Calculated properties

r²SCAN gives Au2Ti6ON (Fm-3m, #225) a unit cell volume (40 atoms) of 558.0 Å³.
r²SCANh predicts that Cu3N (Pm-3m, #221) has a unit cell volume of 54.52 Å³, a number of formula units Z of 1 and a volume per atom of 13.63 Å³.